monoclinic OsSe2Br12 (space group C2/m) | r²SCAN+rVV10 | energy offset ΔE to the next same-spin valence band 0.34 eV
orthorhombic Mn2O(PO4)2 (space group Pnma) | r²SCAN+U | energy offset ΔE to the next same-spin valence band 0.00 eV
K3UNb2O9 (space group P-3m1) | r²SCAN+U | energy offset ΔE to the next same-spin valence band 0.86 eV | energy distance to the opposite-spin VBM 0.91 eV
monoclinic K2MnBr4 (space group P2_1/m) | r²SCAN+U+rVV10 | energy offset ΔE to the next same-spin valence band 0.00 eV
triclinic CsMnSn3O8 (space group P1) | r²SCAN+U | energy offset ΔE to the next same-spin valence band 0.99 eV
monoclinic Li2Tl2NpSe4 (space group C2/m) | r²SCAN+rVV10 | energy offset ΔE to the next same-spin valence band 0.00 eV
monoclinic CsNaRuCl6 (space group C2) | r²SCAN+rVV10 | energy offset ΔE to the next same-spin valence band 0.56 eV
orthorhombic CaNiSnO(PO4)2 (space group Pnma) | r²SCAN+U | energy offset ΔE to the next same-spin valence band 0.00 eV